Computed values

tetragonal LaC2 [I4/mmm] | RPBE | volume of the unit cell 105.3 Å³ | number of formula units Z 2 | volume per atom 17.55 Å³
K2MgSiO4 [Pca21] | r2SCAN+rVV10 | volume of the unit cell 917.8 Å³ | number of formula units Z 8
Ge2Pb3 [No. 166] | LDA | volume of the unit cell (hexagonal axes) 375.1 Å³ | number of formula units Z 3 | volume per atom 25.01 Å³
O5SeSn6 [No. 38] | rev-vdW-DF2 | volume of the unit cell 476.0 Å³ | number of atoms in the cell 24
Bi8Se3 [R-3m] | r2SCAN+rVV10 | volume of the unit cell (hexagonal axes) 1071 Å³ | number of formula units Z 3 | volume per atom 32.47 Å³
Ti3WC4 [R-3m] | r²SCAN | volume of the unit cell (hexagonal axes, Z = 3) 244.1 Å³
CuNa2S4V [No. 111] | r2SCAN+rVV10 | volume of the unit cell (Z = 1) 244.1 Å³ | volume per atom 30.51 Å³
CoGeHf [No. 62] | PBEsol | volume of the unit cell (Z = 4) 176.2 Å³ | volume per atom 14.68 Å³